With DFT-r2SCAN, we obtain for monoclinic Pd₈Ti₂Sc (C2/m) a L* of 79, a redness (a*) of 1, a CIELAB b* of 0.00 and a chroma C* of 1. Calculations on Ca2GaBi2 (Cmc21) with r2SCAN+rVV10 yield a L* of 75, a redness (a*) of 0.00, a CIELAB b* of -2 and a chroma C* of 2. With DFT-r2SCAN, we obtain for Au3Zn2Ga2 (C2/m) a L* of 87, a redness (a*) of 1, a CIELAB b* of 2 and a chroma C* of 2. With DFT-r2SCAN, we obtain for Y3Mg3Ir2Al (P-62m) a L* of 81, a redness (a*) of 2, a CIELAB b* of 0.00 and a chroma C* of 2.